Calculated properties

We ran r²SCAN on NiSrBaSbO$_6$ (space group F$\bar{4}$3m) and found that its volume of the conventional unit cell is 498.7 Å³, its number of formula units Z is 4 and its volume per atom is 12.47 Å³.
When Mg$_2$RbKP$_2$ (space group P4mm) is calculated with r²SCAN, the conventional cell volume is 155.3 Å³ and the number of formula units Z is 1.
When WZn$_3$N$_4$ (space group Pm) is calculated with PBEsol, the unit cell volume (Z = 1) is 99.25 Å³.
We ran PBE on hcp Ni and found that its unit-cell volume is 21.82 Å³ and its number of atoms in the cell is 2.
When ScCrPd14 (space group P4/mmm) is calculated with r²SCAN, the unit cell volume is 241.0 Å³ and the number of atoms in the cell is 16.
When Ni$_6$FeMn$_3$ (space group Cm) is calculated with r²SCAN, the volume of the conventional unit cell (20 atoms) is 228.8 Å³.
We ran SevenNet-0 (machine-learned potential) on AuPd$_6$In (space group P4/mmm) and found that its cell volume V (Z = 1) is 131.0 Å³ and its volume per atom is 16.37 Å³.
When NiPtGe (space group Pmmn) is calculated with PBEsol, the cell volume V is 82.01 Å³ and the number of atoms in the cell is 6.